compound  space group  system  method  RPBE-calculated adsorption energy E_ads for CO [eV]
monoclinic MgZr₂N₃  C2/m, No. 12  slab: large  RPBE  -0.246